Simulation summary

At the DFT (r2SCAN) level, Au7Ag2 (P-62m, no. 189) shows a volume of the conventional unit cell of 158.5 Å³ and a number of formula units Z of 1.
According to PBE+U, Al12PtGd2 (P4/nbm, no. 125) has a cell volume V (Z = 2) of 583.8 Å³.
At the PET-OMat-S (machine-learned potential) level, Ru4Nb4C3N (I4mm, no. 107) shows a unit cell volume of 298.3 Å³, a number of formula units Z of 2 and a volume per atom of 12.43 Å³.
At the hybrid DFT (HSE06) level, BiLiO2 (Ibam, no. 72) shows a unit cell volume of 466.6 Å³ and a number of atoms in the cell of 32.
According to r2SCAN+SOC, ZrHfCSe (P6_3mc, no. 186) has a cell volume V of 129.3 Å³ and a number of formula units Z of 2.
According to MACE-MPA-0 (machine-learned potential), ZrWO4 (P4/mmm, no. 123) has a unit cell volume (Z = 1) of 66.01 Å³.
According to hybrid DFT (HSE06), ZrK2H6 (P-62m, no. 189) has a cell volume V (9 atoms) of 116.1 Å³.
According to DFT (r2SCAN), ScBaLiAs2 (I-4m2, no. 119) has a cell volume (10 atoms) of 254.1 Å³.
At the hybrid DFT (HSE06) level, Al3Fe2 (P-3m1, no. 164) (remark: not the ground state) shows a volume of the conventional unit cell of 75.88 Å³ and a number of formula units Z of 1.
According to DFT (r2SCAN), Zr2Ca2S3O3 (Fmm2, no. 42) has a cell volume (40 atoms) of 721.1 Å³.
At the DFT-PBE level, Bi2Tl2PdLi (F222, no. 22) shows a volume of the conventional unit cell of 595.4 Å³, a number of atoms in the cell of 24 and a volume per atom of 24.81 Å³.
At the DFT (r2SCAN) level, AlSnInSc (Pmmm, no. 47) shows a unit-cell volume of 85.28 Å³ and a number of atoms in the cell of 4.
At the B3LYP level, GdPd (Cmcm) shows a volume of the unit cell (8 atoms) of 191.8 Å³.
At the r2SCAN+U+rVV10 level, Rb4Mg2FeCl11 (Amm2) shows a unit cell volume of 983.5 Å³ and a number of formula units Z of 2.
At the MACE-MPA-0 (machine-learned potential) level, ordered Ga0.5Al0.5As (Cm, no. 8) shows a unit cell volume of 566.7 Å³, a number of atoms in the cell of 24 and a volume per atom of 23.61 Å³.
According to rev-vdW-DF2, AlScTe3 (Cmc2_1, no. 36) has a unit cell volume (Z = 4) of 623.2 Å³ and a volume per atom of 31.16 Å³.
At the DFT-PBEsol level, alpha-CoNaO2 shows a volume of the conventional unit cell (hexagonal axes, Z = 3) of 111.3 Å³.
At the PET-OMat-S (machine-learned potential) level, Ni2Mo (I4/mmm, no. 139) shows a unit cell volume of 74.45 Å³ and a number of formula units Z of 2.
According to r2SCAN-L, rocksalt CdO has a unit cell volume (Z = 4) of 106.5 Å³ and a volume per atom of 13.32 Å³.
At the DFT (r2SCAN) level, WMgZn2O6 (I4/m, no. 87) shows a unit-cell volume (20 atoms) of 215.9 Å³ and a volume per atom of 10.80 Å³.
According to DFT (r2SCAN), NaTb(SO4)2·H2O (P3_121, no. 152) has a volume of the conventional unit cell (45 atoms) of 515.2 Å³.
According to rev-vdW-DF2, PbSe (I4/mmm, no. 139) has a unit cell volume of 117.3 Å³ and a number of atoms in the cell of 4.
According to DFT (LDA), W2ZrTe6 (P-31m, no. 162) has a unit cell volume (Z = 1) of 224.5 Å³.
At the DFT (r2SCAN) level, CaBa3 (P2/m, no. 10) shows a volume of the unit cell of 235.8 Å³ and a number of formula units Z of 1.